Ru4Pt2NiAl7 in C2/m | r2SCAN meta-GGA | DOS within ~0.4 eV of EF 0.193 states/eV per atom